Calculated properties

YCuOTe(102) slab (space group P4/nmm, #129) / DFT-r2SCAN / valence band maximum below the vacuum level 3.7 eV
GeSi3 (space group I-42d), (110) surface, 15.5 Å film, hydrogen-capped / HSEsol+SOC / calculated direct gap Eg,dir 1.394 eV
KNbSe3 (space group Pm-3m, #221) / HSE12 / calculated bandgap energy 0.0 eV
Bi3SbO7 (space group C2221) / DFT-r2SCAN / electron effective mass for density of states calculations 0.61 mₑ / effective conduction band density of states (300 K) 1.2e+19 cm⁻³ / energy separation to the next conduction band 0.27 eV / mh 2.2 mₑ / hole DOS effective mass 3.9 mₑ / effective density of states in the valence band at room temperature 1.9e+20 cm⁻³
IrRh2Ni2Al5(11-20) slab (space group R3m, #160), 4.2 Å film / DFT-HSE06 / E_vac − EF 4.9 eV
C2H7FeO8P (space group P21/c, #14) / r2SCAN+U+rVV10 / net spin moment 0.0 μB per atom
CsW2(NO2)F14 (space group P-1, #2) / a learned potential, harmonic, on a structure that the potential relaxed and DFT didn't / minimum optical mode frequency at Γ from a machine-learning force field (MLFF, imaginary modes negative) 30 cm^-1 / highest Γ-point phonon frequency without LO-TO splitting (machine-learning potential) 2452 cm^-1 / lowest cell-doubling zone-boundary phonon frequency (MLIP, imaginary modes shown as negative) 6 cm^-1 / most negative phonon frequency (MLIP, 0 if no imaginary modes) 0 cm^-1 / upper limit of the phonon spectrum predicted by an ML potential 2458 cm^-1 / ⟨ωph⟩ (ML potential) 363 cm^-1
Fr2RbNbTe4 (space group I-42m) / r2SCAN+rVV10 / average Bader charge of Fr 0.77 e / average Bader charge of Rb 0.80 e / average Bader charge of Nb 1.39 e / average Bader charge of Te -0.94 e
TiTa2O6 (space group C2/m, #12) / r2SCAN+U / E_above_hull 35 meV atom⁻¹ / D_calc 8.10 g/cm^3 / formation enthalpy with spin-orbit coupling -3.117 eV per atom
Ba3Pd2Au4 (space group C2/m) / DFT-r2SCAN / mean atomic volume 28 Å³/atom
NaSnSbBr6 (space group P42nm, #102) / r2SCAN+rVV10 / electric field gradient Vzz at Na 0.099 ×10²¹ V/m² / Na-site field-gradient asymmetry parameter 0.63 / absolute value of eQV_zz/h at the sodium nucleus 0.248 MHz / max. NQR freq. (Na) 0.132 MHz / electric field gradient Vzz at Sn -1.98 ×10²¹ V/m² / Sn-site field-gradient asymmetry parameter 0.15
ScMg2Sn2 (space group Cmcm, #63) / DFT-r2SCAN / dNN(Mg–Sn) 2.96 angstrom / smallest tin–tin separation d_min 3.06 angstrom / dNN(Sc–Sn) 3.11 angstrom
Zr3Al3C5 (space group P63/mmc) / DFT-r2SCAN / modulus of rigidity 166 GPa / modulus of elasticity 392 GPa [observed: shear modulus = 157 GPa (ceramic), Young's modulus = 374 GPa (ceramic)]
C7H8N2OS2 (space group P-1) / r2SCAN+rVV10 / Bader volume averaged over C sites 10.3 Å3 / Bader volume averaged over H sites 5.9 Å3 / Bader volume averaged over O sites 12.7 Å3 / Bader volume averaged over N sites 13.2 Å3 / Bader volume averaged over S sites 26.9 Å3
Sr3Co2TaO9 (space group C2, #5) / r2SCAN+U / conduction-band effective mass at 2° from [10−1] 0.43 mₑ / electron effective mass along [010] 7.9 mₑ / conduction-band effective mass at 22° from [101] 11 mₑ
ordered Hg0.6Zn0.4Te (space group R3m, #160) / Stillinger-Weber (force field) / lowest zone-center optical phonon frequency (negative if imaginary) 22.95 cm^-1
hcp Au (space group P63/mmc, #194) / DFT (LDA) (remark: without LO-TO splitting) / highest optical phonon frequency at Γ 153 cm^-1
Cr6CoRh5 (space group Immm, #71) / DFT-r2SCAN / dNN(Cr–Rh) 2.59 angstrom / dNN(Cr–Co) 2.60 angstrom
LaZn3As3 (space group Pnma), Zn on La's site, in the growth that favours it most / r2SCAN with HSE06 band edges / defect formation enthalpy with the Fermi energy at midgap 0.66 eV
ZnCoO(PO4) (space group P-1) / DFT-HSE06 / maximum absolute site-projected moment within Co spheres 2.98 Bohr magnetons / maximum absolute site-projected moment within O spheres 0.19 Bohr magnetons
BiNbO4 (space group I41/a, #88), neutral Nb antisite on the Bi site, 24-atom cell, from the pure elements / SevenNet-l3i5 (machine-learned potential) / ΔEf -0.5 eV
NaBH4 (space group P42/nmc) / r2SCAN+D3 / calculated bandgap energy 6.8 eV
In0.375Al0.625P/Al0.25Ga0.75As0.625P0.375 on AlAs0.5P0.5(001) / HSE06+SOC / conduction band discontinuity ΔEc (positive if higher in Al0.25Ga0.75As0.625P0.375) 0.334 eV / valence band discontinuity ΔEv (positive if higher in In0.375Al0.625P) -0.505 eV / calculated bandgap of In0.375Al0.625P 2.163 eV / calculated bandgap of Al0.25Ga0.75As0.625P0.375 1.992 eV
NbRuSi (space group Pnma) / DFT-r2SCAN / ε1 at 633 nm 4.9 / imaginary permittivity ε″ at 633 nm 27